LaGa$_{3}$B$_{4}$O$_{12}$ [R32], hole transport by r2SCAN + spin-orbit coupling (remark: The holes are so heavy that they may hop rather than move in bands, which the calculation assumes) → Seebeck coefficient α for a doping density of 1e+18/cm³ at 300 K 748 μV K⁻¹, Seebeck coefficient α for a doping density of 1e+19/cm³ at 300 K 550 μV K⁻¹, Seebeck coefficient α for a doping density of 1e+20/cm³ at 300 K 353 μV K⁻¹, Seebeck coefficient α for a doping density of 1e+21/cm³ at 300 K 164 μV K⁻¹
calcium yttrium aluminate (CaYAlO$_{4}$) [I4mm], free carriers (electrons) by HSE06 + spin-orbit coupling → highest power factor normalised by the relaxation time at 300 K 3.2 ×10¹⁰ W/(m K² s), highest power factor normalised by the relaxation time at 600 K 8.9 ×10¹⁰ W/(m K² s), highest power factor normalised by the relaxation time at 900 K 16 ×10¹⁰ W/(m K² s)
Ca$_{2}$SrSbO$_{6}$ [P1] by r²SCAN → single-crystal elastic constant C11 165 GPa, single-crystal elastic constant C12 91.5 GPa, single-crystal elastic constant C13 71.7 GPa, single-crystal elastic constant C22 190 GPa, single-crystal elastic constant C23 65.1 GPa, single-crystal elastic constant C33 131 GPa
calcium iridate (CaIrO$_{3}$) [Cmcm], isolated Si solute atom by r²SCAN (remark: it replaces Ir) → enthalpy of dissolution per solute atom at saturation 1.86 eV, ΔV -8.1 Å³ per solute atom